Simulation summary

Calculations on the (0001) surface plane of CsC8 (caesium graphite) (P6_222, no. 180) (terminated by half a layer of Cs over 8 C) with r2SCAN meta-GGA yield a work function Φ of 2.0 eV.

Calculations on OsRhPtNi (Pmmm, no. 47) (under biaxial strain of +3.6% in the (010) plane) with r2SCAN meta-GGA yield a V/N of 14 Å3/atom.

Calculations on Ge4Te3S (P2/c, no. 13) with r²SCAN+rVV10 yield a first-neighbor distance r(Ge–S) of 2.41 Å and a first-neighbor distance r(Ge–Te) of 2.74 Å.

Calculations on BaCuIrO5 (P-1) with r2SCAN meta-GGA yield a Fermi-level density of states g(EF) in the presence of SOC of 0.36 per eV per atom.

With r²SCAN+U, we obtain for CuCoAlO4 (P4_122, no. 91) a mean vibrational frequency of 404 cm-1, a Debye characteristic temperature from the first moment of the phonon spectrum of 774 K, a largest gap in the vibrational density of states (VDOS) of 42 cm-1, a zero-point vibrational energy of 75.0 meV/atom and a mass-specific isochoric heat capacity at 298 K of 0.592 kJ/(kg K).

With r2SCAN meta-GGA, we obtain for Nd2Fe2Si2C (C2/m) a second-order elastic constant C46 of 6.0 GPa.

With r2SCAN meta-GGA, we obtain for Pd2InSb (P-6m2, no. 187) a spectral width of the indefinite-permittivity range of 0.00 eV and an average interband dielectric loss factor ε″ over the 800–2500 nm band of 23.

Calculations on Cd2Sn2AsBiSb2 (C2, no. 5) with r²SCAN+SOC yield a calculated Eg of 0.0 eV.

Calculations on ZnCd5Se2Te4 (P3m1) with PET-OMat-S (machine-learned potential) yield a softest optical mode frequency at q = 0 (negative if unstable) of 19.91 cm-1, a directionally averaged lattice thermal conductivity κL at room temperature of 3.055 W/m-K, a basal-plane (⊥ c) lattice thermal conductivity at room temperature of 3.125 W/m-K, a c-axis κ_lat at room temperature of 2.913 W/m-K and a Tr(κL)/3 at room temperature with zero isotopic mass variance of 3.099 W/m-K.

With r²SCAN+U+rVV10 shifted to the HSE06 gap, we obtain for Ga2VBr2Cl6 (P-3, no. 147) a refractive index in the long-wavelength limit of 1.70, an optical dielectric constant of 2.89, an index of refraction n for 589 nm light of 1.73, a long-wavelength birefringence of 0.048, a Δn(589 nm) of 0.053 and an Abbe coefficient of 33.

With HSE06 hybrid DFT, we obtain for Zn2Ga3AlIn2 (Immm, no. 71) a V/N of 19 Å3/atom.

Calculations on Nb5Cr (Cmmm) with r2SCAN meta-GGA yield a formation energy from the elements of 0.1 eV per atom.

Calculations on Te-site Sn (Sn_Te) in TeSeO4 (Cc, no. 9) with HSE06 hybrid DFT (remark: further charges may be stable) yield a transition level (0/2−) above Ev of 2.57 eV and a transition level (0/2−) below Ec of 1.62 eV.

With DFT (PBEsol), we obtain for Ge2Sn2S3Se (R3m, no. 160) (under +3.38% shear between [1-100] and [0001]) a total energy per atom referenced to zero strain of 3.025 meV/atom and a stress in shear of 1.394 GPa.

Calculations on AgPdF4 (C2/m, no. 12) (absolute temperature 300 K) with r2SCAN meta-GGA yield a median group velocity vg of the heat carriers in the direction of maximum thermal conductivity of 1.9 km s⁻¹ and a median lifetime of heat-carrying phonons along the direction of highest thermal conductivity of 1.9 ps.

With r²SCAN+rVV10 with HSE06 band edges, we obtain for IrO2(110)/1L-GaS (remark: this method failed a lab check: a barrier's change between two contacts, against spectra) a Schottky barrier height for electrons of 2.10 eV and a Schottky barrier height for holes of 1.17 eV.

Calculations on Rb2Mg2InCl7 (I4/mmm) with r²SCAN+rVV10 yield a distance to the convex hull of 25 meV/atom, a cohesive energy of 3.49 eV per atom and a D_calc of 3.05 g/cm3.

Calculations on La on Ca's site next to O on F's site in CaF2 (Fm-3m) with r2SCAN meta-GGA yield a donor level (1+/0) above Ev of 1.88 eV.

Calculations on the (11-20) surface plane of BaYPt2P2 (P-3m1, no. 164) (10.3 Å thick film) with v2-sregTM yield a calculated Eg of 0.0 eV.

With r²SCAN+rVV10 shifted to the HSE06 gap, we obtain for CsRbTe5 (Cm, no. 8) a calculated energy difference ΔE (absorption onset minus band gap) of 0.34 eV, a direct absorption edge (α = 10 μm⁻¹) of 1.38 eV and a limiting efficiency of a 0.5-micrometre-thick solar cell based on the direct absorption spectrum of 22.0 %.

Calculations on huntite-type samarium iron borate with r²SCAN+U shifted to the HSE06 gap yield a RI at 589 nm (polarization ⊥ c) of 2.01 and a refractive index at 589 nm for light polarized along c of 1.92.

With DFT-LDA, we obtain for Ti3IrO (I4/mcm, no. 140) an electronic density of states near the Fermi level (within about 0.4 eV) of 0.842 states/eV per atom.

With DFT (PBEsol), we obtain for BeRuSi (Fmm2, no. 42) (remark: doubtful: it relaxed to a cell whose proportions differ from the given one's by over 8%) a V/N of 11 Å3/atom.

Calculations on K3Fe5F15 (Pbam, no. 55) with r²SCAN+U yield a volume scaling exponent of the magnetic moment of 0.05 and a hydrostatic bulk modulus of 69.2 GPa.